Calculated properties

Compound	Space group	Case	Theory	Mean isomer shift δ (vs. ¹⁸⁹Ir source) [mm/s]
PuOs2	P63/mmc	189Os Mössbauer spectrum	DFT-r2SCAN	-1.46